* BaAuAl₂ (space group Cmcm): PBEsol with spin–orbit coupling relative increase in electrical resistivity with temperature at 300 K 0.36 % per K, electrical resistivity at 77 K 5.0 micro-ohm cm, ρ_wire (8 nm, 300 K, best of three axes) 36 micro-ohm cm, 300 K current-weighted mean free path of conduction electrons 7.4 nm, τ_Drude (300 K) 12 fs, carrier thermal conductivity at 300 K according to the Wiedemann–Franz law 25 W m⁻¹ K⁻¹
* pyrite-type palladium diarsenide: DFT (r2SCAN) relative increase in electrical resistivity with temperature at 300 K 0.37 % per K, electrical resistivity at 77 K 3.5 micro-ohm cm, ρ_wire (8 nm, 300 K, best of three axes) 110 micro-ohm cm, 300 K current-weighted mean free path of conduction electrons 37 nm, τ_Drude (300 K) 51 fs, carrier thermal conductivity at 300 K according to the Wiedemann–Franz law 29 W m⁻¹ K⁻¹
* TaW (space group Imma): DFT (r2SCAN) relative increase in electrical resistivity with temperature at 300 K 0.36 % per K, electrical resistivity at 77 K 1.2 micro-ohm cm, ρ_wire (8 nm, 300 K, best of three axes) 16 micro-ohm cm, 300 K current-weighted mean free path of conduction electrons 11 nm, τ_Drude (300 K) 13 fs, carrier thermal conductivity at 300 K according to the Wiedemann–Franz law 89 W m⁻¹ K⁻¹
* La₃Te₄ (space group I-43d): PBEsol with spin–orbit coupling relative increase in electrical resistivity with temperature at 300 K 0.34 % per K, electrical resistivity at 77 K 39 micro-ohm cm, ρ_wire (8 nm, 300 K, best of three axes) 220 micro-ohm cm, 300 K current-weighted mean free path of conduction electrons 1.7 nm, τ_Drude (300 K) 6.0 fs, carrier thermal conductivity at 300 K according to the Wiedemann–Franz law 3.9 W m⁻¹ K⁻¹
* diniobium carbide (space group P-3m1): DFT (r2SCAN) relative increase in electrical resistivity with temperature at 300 K 0.41 % per K, electrical resistivity at 77 K 2.5 micro-ohm cm, ρ_wire (8 nm, 300 K, best of three axes) 52 micro-ohm cm, 300 K current-weighted mean free path of conduction electrons 13 nm, τ_Drude (300 K) 22 fs, carrier thermal conductivity at 300 K according to the Wiedemann–Franz law 32 W m⁻¹ K⁻¹
* SrNiIn4 (space group Cmcm): DFT (r2SCAN) relative increase in electrical resistivity with temperature at 300 K 0.34 % per K, electrical resistivity at 77 K 3.5 micro-ohm cm, ρ_wire (8 nm, 300 K, best of three axes) 24 micro-ohm cm, 300 K current-weighted mean free path of conduction electrons 10 nm, τ_Drude (300 K) 12 fs, carrier thermal conductivity at 300 K according to the Wiedemann–Franz law 43 W m⁻¹ K⁻¹
* L12 ScIr₃ (space group Pm-3m): DFT (r2SCAN) relative increase in electrical resistivity with temperature at 300 K 0.35 % per K, electrical resistivity at 77 K 3.7 micro-ohm cm, ρ_wire (8 nm, 300 K, best of three axes) 30 micro-ohm cm, 300 K current-weighted mean free path of conduction electrons 3.9 nm, τ_Drude (300 K) 5.7 fs, carrier thermal conductivity at 300 K according to the Wiedemann–Franz law 35 W m⁻¹ K⁻¹
* Au (space group Fm-3m): DFT (r2SCAN) relative increase in electrical resistivity with temperature at 300 K 0.34 % per K, electrical resistivity at 77 K 0.63 micro-ohm cm, ρ_wire (8 nm, 300 K, best of three axes) 15 micro-ohm cm, 300 K current-weighted mean free path of conduction electrons 31 nm, τ_Drude (300 K) 20 fs, carrier thermal conductivity at 300 K according to the Wiedemann–Franz law 250 W m⁻¹ K⁻¹
* Dy₄Sb₃ (space group I-43d): DFT (r2SCAN) relative increase in electrical resistivity with temperature at 300 K 0.34 % per K, electrical resistivity at 77 K 26 micro-ohm cm, ρ_wire (8 nm, 300 K, best of three axes) 140 micro-ohm cm, 300 K current-weighted mean free path of conduction electrons 2.0 nm, τ_Drude (300 K) 6.9 fs, carrier thermal conductivity at 300 K according to the Wiedemann–Franz law 6.0 W m⁻¹ K⁻¹
* Pt₂Te₃ (space group R-3m): DFT (r2SCAN) relative increase in electrical resistivity with temperature at 300 K 0.35 % per K, electrical resistivity at 77 K 5.2 micro-ohm cm, ρ_wire (8 nm, 300 K, best of three axes) 44 micro-ohm cm, 300 K current-weighted mean free path of conduction electrons 12 nm, τ_Drude (300 K) 18 fs, carrier thermal conductivity at 300 K according to the Wiedemann–Franz law 27 W m⁻¹ K⁻¹
* Y₂RuIrIn (space group Imm2): DFT (r2SCAN) relative increase in electrical resistivity with temperature at 300 K 0.35 % per K, electrical resistivity at 77 K 8.1 micro-ohm cm, ρ_wire (8 nm, 300 K, best of three axes) 61 micro-ohm cm, 300 K current-weighted mean free path of conduction electrons 5.7 nm, τ_Drude (300 K) 10 fs, carrier thermal conductivity at 300 K according to the Wiedemann–Franz law 17 W m⁻¹ K⁻¹
* Pd₅HgAs (space group P4/mmm): DFT (r2SCAN) relative increase in electrical resistivity with temperature at 300 K 0.35 % per K, electrical resistivity at 77 K 1.7 micro-ohm cm, ρ_wire (8 nm, 300 K, best of three axes) 25 micro-ohm cm, 300 K current-weighted mean free path of conduction electrons 16 nm, τ_Drude (300 K) 21 fs, carrier thermal conductivity at 300 K according to the Wiedemann–Franz law 79 W m⁻¹ K⁻¹
* CuAl (space group Cmcm): DFT (r2SCAN) relative increase in electrical resistivity with temperature at 300 K 0.37 % per K, electrical resistivity at 77 K 0.80 micro-ohm cm, ρ_wire (8 nm, 300 K, best of three axes) 13 micro-ohm cm, 300 K current-weighted mean free path of conduction electrons 19 nm, τ_Drude (300 K) 14 fs, carrier thermal conductivity at 300 K according to the Wiedemann–Franz law 140 W m⁻¹ K⁻¹
* BaAg (space group Pnma): DFT (r2SCAN) relative increase in electrical resistivity with temperature at 300 K 0.34 % per K, electrical resistivity at 77 K 12 micro-ohm cm, ρ_wire (8 nm, 300 K, best of three axes) 65 micro-ohm cm, 300 K current-weighted mean free path of conduction electrons 6.0 nm, τ_Drude (300 K) 14 fs, carrier thermal conductivity at 300 K according to the Wiedemann–Franz law 14 W m⁻¹ K⁻¹
* Zr₃NiO (space group Cmcm): DFT (r2SCAN) relative increase in electrical resistivity with temperature at 300 K 0.36 % per K, electrical resistivity at 77 K 11 micro-ohm cm, ρ_wire (8 nm, 300 K, best of three axes) 62 micro-ohm cm, 300 K current-weighted mean free path of conduction electrons 2.7 nm, τ_Drude (300 K) 6.6 fs, carrier thermal conductivity at 300 K according to the Wiedemann–Franz law 11 W m⁻¹ K⁻¹
* NiIrZn2 (space group P4/mmm): DFT (r2SCAN) relative increase in electrical resistivity with temperature at 300 K 0.35 % per K, electrical resistivity at 77 K 0.88 micro-ohm cm, ρ_wire (8 nm, 300 K, best of three axes) 17 micro-ohm cm, 300 K current-weighted mean free path of conduction electrons 28 nm, τ_Drude (300 K) 33 fs, carrier thermal conductivity at 300 K according to the Wiedemann–Franz law 160 W m⁻¹ K⁻¹